Simulation summary

## TaSn2S2Se4 in C2/m, +1.5% shear strain between [010] and [100]
LDA results
theoretical band gap Eg: 0.0 eV